DFT results

Task: estimate the HSE06 result for TaTlRb2S4 (I-4).
Answer: computed smallest valence-to-conduction band separation at the same k-point 2.73 eV, computed electronic band gap E_g with SOC included 2.46 eV and computed lowest direct bandgap including spin-orbit interaction 2.64 eV

Task: estimate the HSE06 result for UTe4Br5 (P-1).
Answer: computed VBM–CBM gap 1.92 eV

Q: What does PET-MAD-S 1.6 (machine-learned potential) give for BiAg2LiCl6 (R3)?
A: The ΔH_f is -1.13 eV per atom.

Task: estimate the LDA result for Al2Co2Si (P-3m1) (-1% uniaxial strain along [0001]).
Answer: volume 12.3 A^3/atom

Task: estimate the r²SCAN result for Nb2Sr4O9 (C2/c).
Answer: ΔH_f -3.17 eV per atom

Task: estimate the rVV10 result for a free-standing 2D crystal of WNbS3Se (Pm) (1 layer).
Answer: ΔH_f -0.83 eV per atom

Q: What does r²SCAN give for the (103) Ga2FeSe4 surface (I-4) (top layer Se, then Fe and, on the other side, top layer Se, then Ga)?
A: The average surface energy is 0.51 J m⁻² and the tensile surface stress averaged over both faces and all in-plane directions is 0.4 N/m.

Q: What does PBEsol give for Mn3B4 (Immm) (at 8 GPa)?
A: The electronic density of states near the Fermi level (within about 0.2 eV) is 0.623 states/eV per atom, the spin polarization ratio near the Fermi energy is 17.52 % and the maximum site-projected spin moment is 1.528 μ_B.
As measured, Mn3B4 (orthorhombic, Immm) at ambient pressure has an ordered moment of 2.92 μB (for Mn, 4.2 K, Mn I site).

Task: estimate the PBEsol result for InMgZr2 (I4/mmm).
Answer: Debye temperature from elastic constants 293.2 K

Task: estimate the r²SCAN result for Hf2ScN2 (Immm).
Answer: electronic density of states near the Fermi level (within about 0.2 eV) 0.460 states/eV per atom, unscreened plasma energy averaged over polarisation directions 4.394 eV and ρ_0λ averaged over transport directions 13.43 10⁻¹⁶ Ω m²

Q: What does r²SCAN give for Ga5Ni3Ba2 (Ibam)?
A: The ε′(633 nm) is -4.5 and the imaginary part of the dielectric function at 633 nm is 14.

Q: What does r²SCAN give for Sr2RhZn3Sn4 (P-4m2)?
A: The ε′(633 nm) is 0.87 and the imaginary part of the dielectric function at 633 nm is 16.

Q: What does r²SCAN give for Pa2NHTe2 (Ibam)?
A: The d_NN(Pa–N) is 2.31 Å, the d_NN(Pa–H) is 2.44 Å and the d_NN(Pa–Te) is 3.21 Å.

Q: What does r²SCAN give for terbium disulfide (TbS2) (P21/c)?
A: The average electron effective mass is 0.38 m_e.

Task: estimate the r2SCAN+rVV10 result for DyBaRbBr6 (P-31c).
Answer: principal component of the electric field gradient at the rubidium site 1.37 ×10²¹ V/m², asymmetry parameter of the electric field gradient at Rb 0.00, Rb quadrupolar coupling magnitude 4.42 MHz, highest ν_NQR(Rb) 2.21 MHz, principal component of the electric field gradient at the barium site 5.05 ×10²¹ V/m² and asymmetry parameter of the electric field gradient at Ba 0.00

Task: estimate the r²SCAN result for Co3NiN (Pm-3m).
Answer: bulk elastic modulus 213 GPa

Q: What does r2SCAN+rVV10 with HSE06 band edges give for H_i in ordered Ga0.25Al0.75Sb (P-43m)?
A: The zero-phonon line for hole capture in charge state 0 is 0.87 eV, the lattice reorganization energy λ (h⁺ capture, initial q = 0) is 0.23 eV, the average vibrational quantum for hole capture by a center of charge 0 is 161 meV, the classical energy barrier for hole capture by multiphonon emission at charge 0 is 0.44 eV, the emission maximum assuming radiative hole capture by a center of charge 0 is 0.64 eV and the full width at half maximum of the emission band at room temperature for hole capture at charge 0 is 0.46 eV.

Task: estimate the r²SCAN result for Pd5Ca (P6/mmm).
Answer: clean-limit λ_L (r2SCAN, SOC-corrected where applicable) 47 nm, coherence length ξ of the defect-free superconductor from r2SCAN, with any correction for spin-orbit interaction 1228 nm, product λ⟨ω²⟩ of EPC constant and mean square phonon frequency in r2SCAN, with any SOC correction 74 meV² and logarithmic average phonon frequency ω_log in r2SCAN, including any spin-orbit correction 10.3 meV

Task: estimate the r²SCAN result for SnRuCeH2 (P63/mmc).
Answer: computed electronic band gap E_g with SOC included 0.00 eV

Task: estimate the BLYP result for the (110) PbSrSe2 surface (P4/mmm) (18.4 Å film) (remark: doubtful: it includes the strain energy of another functional's geometry).
Answer: surface energy per unit area 0.09 J m⁻²

Task: estimate the r2SCAN+U+rVV10 result for MnEuI4 (P2/m).
Answer: principal component of the electric field gradient at the europium site -4.45 ×10²¹ V/m², asymmetry parameter of the electric field gradient at Eu 0.08, Eu quadrupolar coupling magnitude 97.2 MHz, highest ν_NQR(Eu) 29.1 MHz, principal component of the electric field gradient at the manganese site 0.62 ×10²¹ V/m² and asymmetry parameter of the electric field gradient at Mn 0.61

Task: estimate the r2SCAN+rVV10 result for titanium nitride fluoride (TiNF) (Pmmn).
Answer: Pugh ratio (K/G) 1.43, compressional wave velocity 6.44 km/s, shear-wave speed c_s 3.87 km/s, average sound speed v_avg 4.28 km/s, Debye temperature 567 K and glass limit of κ_lat 1.6 W m-1 K-1

Q: What does HSE06 give for Sn4MgSe5 (I4/m)?
A: The volume is 26.3 A^3/atom.

Task: estimate the r2SCAN+rVV10 result for ordered Ta0.5Nb0.5S2 (P-6m2).
Answer: density of states at the Fermi energy including spin-orbit interaction 0.45 per eV per atom and spin-orbit-corrected cohesive energy E_coh 5.68 eV per atom

Q: What does r²SCAN give for Zn2CuRh5B2 (P4/mbm)?
A: The absorption cross section per particle volume (C_abs/V) for a small sphere immersed in water, 400 to 700 nm is 18 μm²/μm³ and the absorption cross section per particle volume (C_abs/V) for a small sphere immersed in water, 700 to 1350 nm is 5.2 μm²/μm³.

Task: estimate the r2SCAN+rVV10 result for Bi4Ag2Sr3 (C2/m).
Answer: absorption cross section per particle volume (C_abs/V) for a small sphere immersed in water, 400 to 700 nm 15 μm²/μm³ and absorption cross section per particle volume (C_abs/V) for a small sphere immersed in water, 700 to 1350 nm 6.5 μm²/μm³

Task: estimate the r²SCAN result for the (010) AgSbTe surface (Pnma).
Answer: surface energy per unit area 0.32 J m⁻²

Task: estimate the r²SCAN result for Cu2Sr3As4 (C2/m).
Answer: Sr 4d projected DOS at the Fermi level (states/eV per Sr atom) 0.016, Cu 3d projected DOS at the Fermi level (states/eV per Cu atom) 0.014, As 4s projected DOS at the Fermi level (states/eV per As atom) 0.004 and As 4p projected DOS at the Fermi level (states/eV per As atom) 0.058

Task: estimate the r²SCAN result for AlZn3Au4Ba2 (P-4m2).
Answer: unscreened plasma energy of the conduction electrons 3.99 eV, lowest unscreened intraband plasma energy over electric-field directions 3.28 eV, energy of the lowest-lying plasmon 7.96 eV, −ε_1/ε_2 at 633 nm 0.63, total solar absorptance of an opaque surface 33 % and daylight transmission at 10 nm thickness 25 %

Task: estimate the PBEsol result for Ga3Al3AgSr (P4mm) (-0.5% biaxial strain in the (100) plane).
Answer: computed VBM–CBM gap 0.00 eV

Task: estimate the HSE06 result for Bi_Zr⁰ in BiPd6Zr (P4/mmm) (32-atom cell).
Answer: electronic density of states near the Fermi level (within about 0.4 eV) 0.354 states/eV per atom

Q: What does r²SCAN give for ZnPd4MgSc2 (R-3m)?
A: The average Bader volume of Sc is 10.2 Å³, the average Bader volume of Mg is 5.6 Å³, the average Bader volume of Pd is 22.7 Å³ and the average Bader volume of Zn is 13.6 Å³.